Simulation summary

Calculations on Ni₃Se₈ (R3̄, No. 148) with r2SCAN (remark: metallic, and in good metals electrons carry most of the heat) yield a K/μ of 1.54, a compressional wave velocity of 4.30 km s⁻¹, a sound velocity v_T (shear mode) of 2.54 km s⁻¹, a mean acoustic wave velocity of 2.81 km s⁻¹, a characteristic Debye temperature Θ of 312 K and a theoretical minimum κ_L of 0.72 W/mK.

Calculations on brandtite Ca₂Mn(AsO₄)₂·2H₂O with r2SCAN+U yield a K/μ of 2.03, a compressional wave velocity of 5.93 km s⁻¹, a sound velocity v_T (shear mode) of 3.24 km s⁻¹, a mean acoustic wave velocity of 3.61 km s⁻¹, a characteristic Debye temperature Θ of 485 K and a theoretical minimum κ_L of 1.4 W/mK.

Calculations on CaY₂Se₄ (Imma, No. 74) with r2SCAN+rVV10 yield a K/μ of 1.48, a compressional wave velocity of 4.50 km s⁻¹, a sound velocity v_T (shear mode) of 2.68 km s⁻¹, a mean acoustic wave velocity of 2.97 km s⁻¹, a characteristic Debye temperature Θ of 291 K and a theoretical minimum κ_L of 0.60 W/mK.

Calculations on Tl₄Nb₂S₁₁ (P1̄, No. 2) with r2SCAN+rVV10 yield a K/μ of 3.08, a compressional wave velocity of 2.51 km s⁻¹, a sound velocity v_T (shear mode) of 1.20 km s⁻¹, a mean acoustic wave velocity of 1.35 km s⁻¹, a characteristic Debye temperature Θ of 136 K and a theoretical minimum κ_L of 0.32 W/mK.

With r2SCAN+U, we obtain for NiScTeO6 (P42nm) a K/μ of 2.61, a compressional wave velocity of 6.83 km s⁻¹, a sound velocity v_T (shear mode) of 3.44 km s⁻¹, a mean acoustic wave velocity of 3.86 km s⁻¹, a characteristic Debye temperature Θ of 515 K and a theoretical minimum κ_L of 1.5 W/mK.

With r2SCAN, we obtain for CsCuAlF₆ (Pnma, No. 62) a K/μ of 3.43, a compressional wave velocity of 4.03 km s⁻¹, a sound velocity v_T (shear mode) of 1.85 km s⁻¹, a mean acoustic wave velocity of 2.08 km s⁻¹, a characteristic Debye temperature Θ of 257 K and a theoretical minimum κ_L of 0.74 W/mK.

Calculations on FeCoAlGe (F4̄3m, No. 216) with r2SCAN (remark: metallic, and in good metals electrons carry most of the heat) yield a K/μ of 1.59, a compressional wave velocity of 6.39 km s⁻¹, a sound velocity v_T (shear mode) of 3.74 km s⁻¹, a mean acoustic wave velocity of 4.15 km s⁻¹, a characteristic Debye temperature Θ of 547 K and a theoretical minimum κ_L of 1.5 W/mK.

With r2SCAN, we obtain for MnRh₄Ga₅ (P4/mmm, No. 123) (remark: metallic, and in good metals electrons carry most of the heat) a K/μ of 2.54, a compressional wave velocity of 5.10 km s⁻¹, a sound velocity v_T (shear mode) of 2.59 km s⁻¹, a mean acoustic wave velocity of 2.91 km s⁻¹, a characteristic Debye temperature Θ of 362 K and a theoretical minimum κ_L of 1.0 W/mK.